formula & space group & functional & computed difference between the minimum direct gap and the fundamental gap with the TASK functional [eV] \\
\hline
TiSn4O10 & P-421m & TASK & 0.00 \\